formula  symmetry  theory  result
CdGa4MgO8  F-43m  LDA  cell volume 598.8 Å³; number of atoms in the cell 56
CsLaO2  P63/mmc  r2SCANh  cell volume 168.4 Å³; number of formula units Z 2
BrF2IO2Sn4  Cmm2  r2SCAN  cell volume 452.7 Å³; number of formula units Z 2
Bi2CuRbSSe3  Cmcm  r2SCAN+rVV10  cell volume (Z = 4) 865.3 Å³; volume per atom 27.04 Å³
Ag8Cd  I4/mmm  PET-MAD-S 1.6 (machine-learned potential)  cell volume 318.7 Å³; number of atoms in the cell 18
B2 RuV  Pm-3m  PET-OMAD-S (machine-learned potential)  cell volume 26.18 Å³; number of atoms in the cell 2
F2LuO6ScSe2  Pm  SevenNet-0 (machine-learned potential)  cell volume 185.0 Å³; number of atoms in the cell 12
AlCe2Ru2  Cmce  r2SCAN  cell volume (20 atoms) 409.5 Å³
CrIr3  Pm-3m  PBEsol  cell volume 53.90 Å³; number of atoms in the cell 4
Cu3Ni  C2/m  PBEsol  cell volume (8 atoms) 88.36 Å³
BNbRe  Fmmm  MACE-MPA-0 (machine-learned potential)  cell volume 298.0 Å³; number of atoms in the cell 24
Ba3Hf2S7  I4/mmm  HSE06  cell volume 627.8 Å³; number of formula units Z 2
alpha-ZnP2  P43212  r2SCAN  cell volume 471.6 Å³; number of atoms in the cell 24
La2Zn5Al  Amm2  PBEsol  cell volume 315.2 Å³; number of atoms in the cell 16
MgPb3SnTe5  R3m  r2SCAN  cell volume (hexagonal axes, Z = 3) 980.1 Å³
Al3Ni2Rh  P4/mmm  r2SCAN  cell volume 73.59 Å³; number of atoms in the cell 6; volume per atom 12.27 Å³